Computed values

compound; space group; method; result
InBi; Immm; r²SCAN; unit-cell volume (4 atoms) 119.7 Å³
hexagonal Zr₃Ni₂PdZn₃; P-62m, No. 189; r²SCAN; "unit-cell volume 144.1 Å³; number of formula units Z 1; volume per atom 16.01 Å³"